First-principles data

At the r2SCAN, averaged at 300 K, over all directions level, Ho2O2Se [P-3m1] shows a direction-averaged hole mass of 0.74 m₀.

At the DFT-r2SCAN level, orthorhombic Ca2BiO4 [Pbam, no. 55] shows an electron occupation of the 6s subshell per bismuth atom of 1.4, an occupied Bi 6s band centre relative to EF of -9.35 eV, an electron occupation of the 6p subshell per bismuth atom of 1.2, an occupied Bi 6p band centre relative to EF of -5.11 eV, an electron occupation of the 2p subshell per oxygen atom of 5.2 and an occupied O 2p band centre relative to EF of -3.36 eV.

At the r2SCAN+rVV10 with HSE06 band edges level, R-3m Bi2Se3(0001) on Imma MgB7(001) shows a ΔEv (Bi2Se3 relative to MgB7) of 0.224 eV and a ΔEc (Bi2Se3 relative to MgB7) of -1.71 eV.

According to DFT-r2SCAN, Sc4SiSb [P21/m] has a largest local spin moment inside an integration sphere of 0.39 μB.